- hcp Hf: r2SCAN meta-GGA conventional cell volume (2 atoms) 44.42 Å³, volume per atom 22.21 Å³
- In₂AuNi (space group P-3m1): r2SCAN meta-GGA conventional cell volume 78.84 Å³, number of atoms in the cell 4, volume per atom 19.71 Å³